First-principles data

Y4AgBiS8 [R3m], at 600 K by r²SCAN+rVV10 => frequency below which heat is carried (50%) 28 cm-1, frequency below which heat is carried (90%) 119 cm-1